First-principles data

Calculations on Sr2AuO3 [Immm] with DFT (r2SCAN) yield a mean imaginary dielectric constant ε₂ due to interband transitions at wavelengths of 800 to 2500 nm of 0.00.

Calculations on ScFePH [P4/nmm] with DFT (r2SCAN) yield an electron occupation of the 1s subshell per hydrogen atom of 1.3 and a mean energy of the filled hydrogen 1s states measured from the Fermi level of -5.39 eV.

Calculations on black P with r2SCAN+SOC (remark: The undoped crystal's own electrons and holes change the coefficient by 10 μV/K or more up to 10¹⁹ per cm³ at 300 K, up to 10¹⁹ at 600 K and up to 10²⁰ at 900 K, and the second set's often at heavier doping and lower temperature too. Those values, of which some even have their sign reversed, hang on the gap, and on giving electrons and holes the same relaxation time. r2SCAN can close a real gap. HSE06 gives these bands a gap of 0.41 eV) yield a ratio of a-axis electrical conductivity to relaxation time at 300 K without doping of 0.096 ×10¹⁸ per Ω m s, a ratio of a-axis electrical conductivity to relaxation time at 600 K without doping of 0.48 ×10¹⁸ per Ω m s, a ratio of a-axis electrical conductivity to relaxation time at 900 K without doping of 1.5 ×10¹⁸ per Ω m s, a σb/τ (undoped, 300 K) of 0.39 ×10¹⁸ per Ω m s, a σb/τ (undoped, 600 K) of 1.4 ×10¹⁸ per Ω m s and a σb/τ (undoped, 900 K) of 3.2 ×10¹⁸ per Ω m s.

Calculations on Li2MgGeS4 [I-4] with G0W0 from r2SCAN (with r2SCAN's spin-orbit coupling added) yield a calculated minimum direct band gap (G0W0+SOC) of 5.11 eV and a calculated ΔEg (direct minus fundamental, SOC-corrected G0W0) of 0.12 eV.

Calculations on a langasite-type Sr3Al3NbSi2O14(11-20) slab (2 Sr termination above 2 O and, on the other side, Al termination above 2 O) with DFT (r2SCAN) yield a mean specific surface energy of 1.63 J/m^2 and a mean direction-averaged surface stress (tensile positive) of -0.2 N/m.

With DFT (r2SCAN), we obtain for In2Ga2NAs3 [P3m1] a reflectance (589 nm) of 30.18 %, a refractive index at a wavelength of 589 nm of 3.356, a k (589 nm) of 0.503, a refractive index at a wavelength of 193 nm of 1.517 and a k (193 nm) of 2.489.

With DFT (r2SCAN), we obtain for Mg3NiPd12 [P4/mmm] a principal component of the electric field gradient at the nickel site of 6.23 ×10²¹ V/m², a nickel electric field gradient (EFG) asymmetry parameter of 0.00, an absolute value of eQV_zz/h at the nickel nucleus of 24.4 MHz and a highest-frequency Ni NQR line of 12.2 MHz.

With DFT (r2SCAN), we obtain for Hf6Ga2B [P-62m] an electron occupation of the 5d subshell per hafnium atom of 3.0, a mean energy of the filled hafnium 5d states measured from the Fermi level of -1.56 eV, an electron occupation of the 4s subshell per gallium atom of 1.1, a mean energy of the filled gallium 4s states measured from the Fermi level of -6.55 eV, an electron occupation of the 4p subshell per gallium atom of 2.5 and a mean energy of the filled gallium 4p states measured from the Fermi level of -2.22 eV.

With r2SCAN+rVV10 shifted to the HSE06 gap, we obtain for Na3LaY2Te6 [C2/m] a calculated absorption onset energy minus bandgap of 0.89 eV, a direct absorption onset at α = 10 μm⁻¹ of 2.96 eV, a direct-transition absorption coefficient α(589 nm) of 0.00 per μm and an ideal solar cell efficiency η (thickness L = 0.5 μm, direct absorption) of 5.3 %.

With DFT (r2SCAN), we obtain for Cs2CePd3F12 [R-3m] a calculated minimum vertical gap between the valence and conduction bands of 1.38 eV.

With DFT (r2SCAN), we obtain for LaMg4Ga3 [P4/mmm] a resistivity temperature coefficient α at 300 K of 0.36 % per K, a resistivity ρ at T = 77 K of 2.5 micro-ohm cm, a resistivity of a 8 nm nanowire along the most favorable of the three axes at 300 K of 29 micro-ohm cm, a current-weighted carrier mean free path ℓ (300 K) of 14 nm, a Drude scattering time τ at 300 K of 16 fs and an electronic thermal conductivity LσT at 300 K (Wiedemann–Franz) of 48 W/(m K).

Calculations on AuGaSeTe [R3m] with HSE06+D3(BJ) (remark: doubtful: it relaxed to a cell whose proportions differ from the given one's by over 8%) yield a DOS near EF (about ±0.2 eV) of 0.443 states/eV per atom.